monoclinic PtNiCa2O6 in C2/m
functional: r²SCAN+U
Ni-site μ_spin magnitude (incl. SOC): 1.57 μB
Pt-site μ_spin magnitude (incl. SOC): 0.35 μB
O-site μ_spin magnitude (incl. SOC): 0.11 μB
total spin moment (SOC included): 0.49 μB per formula unit

rhombohedral NiFeTi2Sb2 in R3m
functional: r2SCAN
remark: without LO-TO splitting
maximum zone-center phonon frequency (no LO-TO splitting): 295 cm-1

YInSe2 in R-3m, Ba substituting for Y, 1 in 7
functional: revTPSS
remark: doubtful: it includes the strain energy of another functional's geometry
substitution energy: 1.18 eV

triclinic C12H21NO4 in P1
functional: r²SCAN+rVV10
average net Bader charge per C atom: 0.42 e
average net Bader charge per H atom: 0.05 e
average net Bader charge per O atom: -1.19 e
average net Bader charge per N atom: -1.30 e

monoclinic Ga4MgO7 in C2/c, Mn incorporated on the Mg sublattice, at the chemical potential limit most favorable to the defect
functional: r²SCAN with HSE06 band edges
formation energy at the VBM for charge state +2: -3.51 eV
formation energy at the VBM for charge state +1: -2.78 eV

monoclinic SrSe2 in C2/c
functional: r²SCAN+rVV10
G: 18.6 GPa
Young's modulus of elasticity: 48.3 GPa
negative ratio of transverse to axial strain: 0.30
ρ_calc: 4.72 g cm⁻³
bulk modulus of elasticity: 39.5 GPa
universal elastic anisotropy index: 1.1

orthorhombic NiCrAs2 in Pnnm
functional: r2SCAN
V/N: 15.5 A^3/atom

orthorhombic PdNiSi2 (110) in Pmc21, Si termination above Si and NiPd
functional: r2SCAN
direction-averaged surface stress (tensile positive): -0.7 N/m

rhombohedral Sb2AsTe (10-17) in R-3m
functional: r²SCAN+rVV10
remark: perhaps lowered by a distortion
surface energy per unit area: 0.33 J/m2

triclinic SnZn2SiSb2P2 in P1
functional: GW (G₀W₀@HSE06)
computed Eg: 1.34 eV

melt-quenched amorphous silicon-nitrogen-hydrogen (44.3 at.% Si, 49.5 at.% N and 6.2 at.% H, 2.8 g/cm3)
functional: r²SCAN+rVV10
remark: a learned potential made the glass
mean Z*_H: -0.45 e
mean Z*_N: -2.59 e
mean Z*_Si: 2.94 e

Cr2Mn3Si3O12 garnet, evaluated at temperature T = 300 K
functional: r²SCAN+U
phonon frequency at 50% of cumulative κ_lat (grain size 100 nm): 79 cm-1
phonon frequency at 90% of cumulative κ_lat (grain size 100 nm): 380 cm-1

Mo2C in contact with Ge(110)
functional: r2SCAN
interfacial energy per unit area (γ_int): 1.56 J/m2

orthorhombic MgCa3O4 in Cmmm, Cl incorporated on the O sublattice, 4h site at (0.26, 0, 0.5)
functional: r²SCAN with HSE06 band edges
remark: further charges may be stable
number of unpaired electrons (q = +1): 0.00
number of unpaired electrons (q = 0): 1

orthorhombic ordered Cd0.5Hg0.5P2 in F222
functional: PET-OMAD-S (machine-learned potential)
incompressibility: 49 GPa

tetragonal Cs2TeBr4Cl2 in I4/mmm
functional: r²SCAN+rVV10
Vzz at the Cs nucleus: -0.74 ×10²¹ V/m²
η of the EFG at Cs: 0.00
absolute value of eQV_zz/h at the cesium nucleus: 0.061 MHz
highest nuclear quadrupole resonance frequency of cesium: 0.013 MHz
Vzz at the Te nucleus: 9.36 ×10²¹ V/m²
η of the EFG at Te: 0.00